## Sm3MnAlS7 (P63)
r²SCAN results
modulus of rigidity: 35.2 GPa
tensile modulus: 89.2 GPa
ν: 0.27
density: 4.86 g/cm^3
bulk modulus: 63.7 GPa
universal anisotropy index A^U: 0.35

## NbSb$_3$(PO$_4$)$_6$ (R3)
r²SCAN results
modulus of rigidity: 30.4 GPa
tensile modulus: 78.5 GPa
ν: 0.29
density: 3.62 g/cm^3
bulk modulus: 62.5 GPa
universal anisotropy index A^U: 1.4